First-principles data

K2B12F12·2H2O in P21/c; r²SCAN; hull distance 214 meV per atom; cohesive energy 5.00 eV atom⁻¹; density 2.13 g/cm^3
Ba2Pt2Al(10-10) slab in R-3m, 7.5 Å film; HSE06 (remark: doubtful: it includes the strain energy of another functional's geometry); surface formation energy 0.71 J m⁻²
RhPt2Ga2 in P-3m1, neutral Ga_Pt defect, 45-atom cell; PBEsol; density of electronic states g(E) within roughly 0.4 eV on either side of the Fermi level 0.251 states/eV per atom
ZnSc2O4 in Fd-3m, Dy on Sc's site; r²SCAN with HSE06 band edges; unpaired electron count excluding 4f shells at charge +1 1; unpaired electron count excluding 4f shells at charge 0 0.00
dehydroxylated pyrophyllite (Al2Si4O11) in P-1, Al_Si defect, site 2i at 0.41 0.14 0.3; r²SCAN+rVV10 with HSE06 band edges (remark: further charges may be stable); zero-phonon line energy E_ZPL for capture of an electron by the defect with charge 0 4.03 eV; relaxation energy for electron capture in charge state 0 1.28 eV; mean energy of the phonons coupled to electron capture by a center of charge 0 79 meV; lower-bound Huang-Rhys factor for capture of an electron by the defect with charge 0 16.2; classical barrier height Eb for radiationless electron capture at defect charge 0 1.48 eV; emission peak energy for radiative electron capture in charge state 0 2.76 eV
La6SiP2Se3 in C2/m; r²SCAN+rVV10; V/N 28.4 Å³/atom
BaAl2O4 in Pnma; r²SCAN; elastic stiffness constant C44 21.0 GPa; elastic stiffness constant C55 81.3 GPa; elastic stiffness constant C66 52.3 GPa
Li5BiSi2O8 in C2; r²SCAN; density of states effective mass for electrons 2.4 m_0; conduction band effective density of states Nc at room temperature 9.2e+19 cm^-3; energy separation to the next conduction band 1.01 eV; mh* 2.7 m_0; valence band DOS mass 5.0 m_0; Nv at room temperature 2.8e+20 cm^-3
Ba3PbCl4F4 in P4mm, element: Cl, site: Cl2; BSE on r²SCAN; BSE core-exciton binding energy of the first Cl K-edge peak -1.4 eV; linear dichroism in Cl K-edge XAS 0.12 Mb
Mg4Pt2Ag in R-3m; PET-OMat-S (machine-learned potential); lowest optical-branch frequency at the BZ center (negative for an imaginary mode) 62.13 cm^-1
Mg2Pt3Al in P-3m1; r²SCAN; DOS at the Fermi level 0.37 per eV per atom
TaTiMo10 in C2/m; HSE03; theoretical VBM–CBM gap 0.00 eV
HfPdPtIn in F-43m; r²SCAN; plasma frequency ωp 4.99 eV; square root of the mean-square Fermi velocity 5.85 ×10⁵ m/s; product of resistivity and mean free path 12.0 ×10⁻¹⁶ Ω m²
ScCoBC in P4/nmm; r²SCAN; average QTAIM atomic volume of Sc 9.3 Å^3; average QTAIM atomic volume of Co 11.5 Å^3; average QTAIM atomic volume of B 6.8 Å^3; average QTAIM atomic volume of C 15.1 Å^3
Ba3BiP in P21/c; r²SCAN+rVV10 shifted to the HSE06 gap; refractive index in the long-wavelength limit 3.08; electronic contribution to the dielectric constant 9.51; index of refraction at 589 nm 3.45; long-wavelength Δn 0.207; double refraction for 589 nm light 0.510; direct absorption edge (α = 1 μm⁻¹) 1.34 eV
Cs2AuF6 in C2/m; r²SCAN; absolute local spin moment on Au including SOC 0.39 μB